Simulation summary

formula	symmetry	case	functional	result
Ag$_{6}$InSr$_{2}$	P$\bar{3}$m1, trigonal	compare: mixture	DFT-LDA	LDA equilibrium volume 21.32 Å³ per atom; E$_{f}$ (LDA) -0.233 eV/atom
B$_{6}$P	R$\bar{3}$m, rhombohedral	negative charge carriers (e⁻)	r2SCAN with spin–orbit coupling	peak τ-scaled power factor σS²/τ at 300 K 11 ×10¹⁰ W/(m K² s); peak τ-scaled power factor σS²/τ at 600 K 30 ×10¹⁰ W/(m K² s); peak τ-scaled power factor σS²/τ at 900 K 57 ×10¹⁰ W/(m K² s)
BaW2O4(PO4)2	P21/c	-	r2SCAN shifted to the HSE06 gap	589 nm refractive index along an indicatrix axis inclined at 3° to a 1.81; refractive index at 589 nm for light polarized along b 1.88; refractive index at 589 nm nearly normal to the ab plane 1.97
Ca2MgPt3Zn4	P-4m2	-	r2SCAN meta-GGA	D(E$_{F}$) with spin-orbit interaction 0.36 per eV per atom; E$_{coh}$ with spin-orbit coupling 3.38 eV/atom